Simulation summary

At the MACE-MPA-0 (machine-learned potential) level, ScSi2TaO8 in I-4 shows a volume of the conventional unit cell (Z = 2) of 233.7 Å³ and a volume per atom of 9.739 Å³.